Calculated properties

Calculations on orthorhombic silver(II) fluoride (space group Cmmm, No. 65) with r²SCAN yield a conventional cell volume (6 atoms) of 91.50 Å³. With LAK, we obtain for Ca3AsBr3 (space group Pm-3m) a unit cell volume (Z = 1) of 211.4 Å³. Calculations on cubic In$_7$Cd (space group Fm$\bar{3}$m, No. 225) with r²SCAN yield a cell volume of 825.7 Å³ and a number of atoms in the cell of 32. With MACE-MPA-0 (machine-learned potential), we obtain for V2MoO8 (space group Cmm2) a conventional cell volume (Z = 2) of 311.0 Å³. Calculations on monoclinic C$_2$H$_8$CdI$_2$N$_4$Se$_2$ (space group P2$_1$/c, No. 14) with SevenNet-l3i5+D3(BJ) (machine-learned potential) yield a cell volume V (76 atoms) of 1209 Å³. Calculations on monoclinic MgCaTe$_4$ (space group P2$_1$/c, No. 14) with r²SCAN yield a unit cell volume of 392.9 Å³ and a number of formula units Z of 2. Calculations on Hg5Se4Te (space group R3m) with r²SCAN+SOC yield a cell volume V (hexagonal axes) of 911.4 Å³ and a number of atoms in the cell of 30. Calculations on trigonal AlGaSb$_2$ (space group P3m1, No. 156) with PW91 yield a cell volume V of 364.1 Å³ and a number of atoms in the cell of 12. With PET-OMat-S (machine-learned potential), we obtain for Ag2HgSnS2Te2 (space group Aem2) a unit cell volume (32 atoms) of 958.1 Å³ and a volume per atom of 29.94 Å³. Calculations on monoclinic niobium pentoxide (space group C2/m, No. 12) with HSE06 (remark: doubtful: a label or description may not fit the structure that was computed) yield a volume of the unit cell (Z = 2) of 247.0 Å³. With HSE06, we obtain for tetragonal SrBaLi$_2$Sb$_2$ (space group P$\bar{4}$m2, No. 115) a conventional cell volume of 215.7 Å³ and a number of formula units Z of 1. Calculations on cubic TaIn$_3$S$_4$ (space group I$\bar{4}$3m, No. 217) with HSE06 yield a unit cell volume of 454.2 Å³, a number of atoms in the cell of 16 and a volume per atom of 28.39 Å³.